DFT results

1. K2NiF4-type Ca<sub>2</sub>SiO<sub>4</sub>, +2.4% uniaxial strain along [110]: r²SCAN lattice constant a 3.610 Å, unit cell dimension c 11.54 Å, density 3.804 g cm⁻³, ⟨d<sub>NN</sub>⟩ 1.940 Å, minimum first-shell distance around O 1.791 Å, largest O–ligand distance in the first coordination shell 1.805 Å [experiment: unstrained Ca2SiO4 (belite): density = 3.28 g/cm³; unstrained Ca2SiO4 (α_HP, I4/mmm): a = 3.564, c = 11.66 Å]
2. Sr4Ga3Si (Pmm2): r²SCAN lattice constant a 4.322 Å, lattice parameter b 4.730 Å, unit cell dimension c 11.86 Å, density 4.025 g cm⁻³, ⟨d<sub>NN</sub>⟩ 2.967 Å